With r²SCAN, we obtain for Ti4V3 in P21/m a Ti 3d orbital occupancy per atom of 3.0, a band center ε_3d − EF of occupied Ti states of -1.30 eV, a V 3d orbital occupancy per atom of 3.9 and a band center ε_3d − EF of occupied V states of -1.47 eV.

Calculations on Zr2Ti2Nb5Pb in P4/mmm with GGA-PBEsol yield a mean atomic volume of 18.8 A^3/atom.